First-principles data

compound, space group, functional, calculated min. direct gap [eV], reciprocal of the direction-averaged inverse hole effective mass [mₑ]
SrCaCu4O4, "I-4m2, No. 119", HSE, 3.018, 3.545